Calculated properties

[r²SCAN] Y3CuGeS7 (space group P63): rms displacement of Y along c at 298 K = 0.100 Å, root mean square atomic displacement (Y, ⊥ c, 298 K) = 0.087 Å, rms displacement of Cu along c at 298 K = 0.143 Å, root mean square atomic displacement (Cu, ⊥ c, 298 K) = 0.090 Å, rms displacement of Ge along c at 298 K = 0.074 Å, root mean square atomic displacement (Ge, ⊥ c, 298 K) = 0.085 Å
[r²SCAN] MgGa2SiN4 (space group I-42m): rms displacement of Mg along c at 298 K = 0.074 Å, root mean square atomic displacement (Mg, ⊥ c, 298 K) = 0.064 Å, rms displacement of Ga along c at 298 K = 0.060 Å, root mean square atomic displacement (Ga, ⊥ c, 298 K) = 0.057 Å, rms displacement of Si along c at 298 K = 0.053 Å, root mean square atomic displacement (Si, ⊥ c, 298 K) = 0.053 Å
[r2SCAN+U] Ca2MnSbO6 (space group P-1): rms displacement u_rms of Sb along [100] at T = 298 K = 0.055 Å, Sb rms displacement from equilibrium along b, ⟨u_b²⟩^(1/2), at 298 K = 0.053 Å, rms displacement of Sb along c at 298 K = 0.052 Å, rms displacement u_rms of O along [100] at T = 298 K = 0.081 Å, O rms displacement from equilibrium along b, ⟨u_b²⟩^(1/2), at 298 K = 0.083 Å, rms displacement of O along c at 298 K = 0.080 Å
[r2SCAN+U] Sc2GaVO6 (space group R3): rms displacement of Sc along c at 298 K = 0.069 Å, root mean square atomic displacement (Sc, ⊥ c, 298 K) = 0.065 Å, rms displacement of Ga along c at 298 K = 0.067 Å, root mean square atomic displacement (Ga, ⊥ c, 298 K) = 0.064 Å, rms displacement of V along c at 298 K = 0.063 Å, root mean square atomic displacement (V, ⊥ c, 298 K) = 0.059 Å
[r²SCAN] YB4 (space group P4/mbm): rms displacement of Y along c at 298 K = 0.066 Å, root mean square atomic displacement (Y, ⊥ c, 298 K) = 0.060 Å, rms displacement of B along c at 298 K = 0.065 Å, root mean square atomic displacement (B, ⊥ c, 298 K) = 0.060 Å
[r2SCAN+U] ZnFeGaO4 (space group Imma): rms displacement u_rms of Zn along [100] at T = 298 K = 0.071 Å, Zn rms displacement from equilibrium along b, ⟨u_b²⟩^(1/2), at 298 K = 0.073 Å, rms displacement of Zn along c at 298 K = 0.071 Å, rms displacement u_rms of Fe along [100] at T = 298 K = 0.070 Å, Fe rms displacement from equilibrium along b, ⟨u_b²⟩^(1/2), at 298 K = 0.062 Å, rms displacement of Fe along c at 298 K = 0.066 Å
[r²SCAN] Na2PdSe2 (space group Cmc21): rms displacement u_rms of Na along [100] at T = 298 K = 0.159 Å, Na rms displacement from equilibrium along b, ⟨u_b²⟩^(1/2), at 298 K = 0.142 Å, rms displacement of Na along c at 298 K = 0.166 Å, rms displacement u_rms of Pd along [100] at T = 298 K = 0.088 Å, Pd rms displacement from equilibrium along b, ⟨u_b²⟩^(1/2), at 298 K = 0.110 Å, rms displacement of Pd along c at 298 K = 0.106 Å
[r2SCAN+U] Ba2La2Mn4O11 (space group Cmmm): rms displacement u_rms of Ba along [100] at T = 298 K = 0.079 Å, Ba rms displacement from equilibrium along b, ⟨u_b²⟩^(1/2), at 298 K = 0.081 Å, rms displacement of Ba along c at 298 K = 0.075 Å, rms displacement u_rms of La along [100] at T = 298 K = 0.069 Å, La rms displacement from equilibrium along b, ⟨u_b²⟩^(1/2), at 298 K = 0.067 Å, rms displacement of La along c at 298 K = 0.064 Å
[r2SCAN+rVV10] C2H6ClCuSe (space group P21/c): rms displacement u_rms of Cl along [100] at T = 298 K = 0.176 Å, Cl rms displacement from equilibrium along b, ⟨u_b²⟩^(1/2), at 298 K = 0.185 Å, rms displacement of Cl along c at 298 K = 0.175 Å
[r2SCAN+U] Cs2VF6 (space group Immm): rms displacement u_rms of F along [100] at T = 298 K = 0.202 Å, F rms displacement from equilibrium along b, ⟨u_b²⟩^(1/2), at 298 K = 0.194 Å, rms displacement of F along c at 298 K = 0.189 Å
[r²SCAN] potassium holmium double tungstate (KHoW2O8) (space group C2/c): rms displacement u_rms of W along [100] at T = 298 K = 0.068 Å, W rms displacement from equilibrium along b, ⟨u_b²⟩^(1/2), at 298 K = 0.065 Å, rms displacement of W along c at 298 K = 0.065 Å, rms displacement u_rms of O along [100] at T = 298 K = 0.094 Å, O rms displacement from equilibrium along b, ⟨u_b²⟩^(1/2), at 298 K = 0.089 Å, rms displacement of O along c at 298 K = 0.089 Å
[r²SCAN] Lu3CuO6 (space group P-1): rms displacement u_rms of Lu along [100] at T = 298 K = 0.060 Å, Lu rms displacement from equilibrium along b, ⟨u_b²⟩^(1/2), at 298 K = 0.072 Å, rms displacement of Lu along c at 298 K = 0.082 Å, rms displacement u_rms of Cu along [100] at T = 298 K = 0.067 Å, Cu rms displacement from equilibrium along b, ⟨u_b²⟩^(1/2), at 298 K = 0.058 Å, rms displacement of Cu along c at 298 K = 0.058 Å